Ir₁₉Al₁₆Si₂₆ [C2]
functional: r2SCAN meta-GGA
unit cell volume (Z = 2): 1837 Å³

mullite-type YMn₂O₅
functional: r²SCAN+U
unit cell volume: 350.7 Å³
number of atoms in the cell: 32

Li2PdF3Br [Amm2]
functional: DFT (PBEsol)
unit cell volume: 195.8 Å³
number of formula units Z: 2
volume per atom: 13.99 Å³

Mg₂LaSi₂ [P4/mmm]
functional: r2SCAN meta-GGA
unit cell volume (5 atoms): 108.2 Å³

ReAlGe [P4/nmm]
functional: r²SCAN+rVV10
unit cell volume: 85.44 Å³
number of atoms in the cell: 6
volume per atom: 14.24 Å³

LiScZr₂O₆ [C2/m]
functional: MACE-MPA-0 (machine-learned potential)
unit cell volume: 618.2 Å³
number of atoms in the cell: 40

W₂Ta₂Si₇Ge [I4mm]
functional: HSE06 hybrid DFT
unit cell volume (24 atoms): 337.8 Å³
volume per atom: 14.08 Å³

VCr3W2 [Amm2]
functional: SevenNet-0 (machine-learned potential)
unit cell volume (12 atoms): 161.3 Å³
volume per atom: 13.44 Å³

Ca₄HgO₅ [I4/m]
functional: LAK
unit cell volume: 287.1 Å³
number of formula units Z: 2

CaAgSeCl [R3̄m]
functional: DFT-LDA
unit cell volume (hexagonal axes): 542.3 Å³
number of atoms in the cell: 24

Nb₂V₂C₃ [C2/m]
functional: r2SCAN meta-GGA
unit cell volume (14 atoms): 159.6 Å³
volume per atom: 11.40 Å³

CsAlWSi₂N₅ [P3m1]
functional: r²SCAN+rVV10
unit cell volume: 828.8 Å³
number of formula units Z: 4